{"formula": "RbSrIrH₆", "sg": "F4̄3m, cubic", "case": "lattice fixed to that of CsSrIrH₆", "xc": "HSE06+BSE", "lowest optically allowed excitonic transition energy [eV]": 3.446, "n_BSE(589 nm)": 2.046}
{"formula": "NaYRuH₆", "sg": "F4̄3m, cubic", "case": "(111) in-plane biaxial strain of -2.4%, no out-of-plane cell relaxation", "xc": "HSE06+BSE", "lowest optically allowed excitonic transition energy [eV]": 3.649, "n_BSE(589 nm)": 2.382}